DFT results

According to r²SCAN+D4, Lu2S3O (Cm, no. 8) has a unit cell volume of 235.2 Å³ and a number of atoms in the cell of 12. At the PET-OMat-S+D3(BJ) (machine-learned potential) level, In4TeSe2S (P3m1, no. 156) shows a cell volume of 240.9 Å³, a number of formula units Z of 1 and a volume per atom of 30.11 Å³. At the r²SCAN level, Sn2Pb2S3Se (Pmmm, no. 47) shows a unit cell volume of 210.6 Å³ and a number of atoms in the cell of 8. According to PBE, zinc-blende SiGe has a unit cell volume of 175.3 Å³ and a number of formula units Z of 4.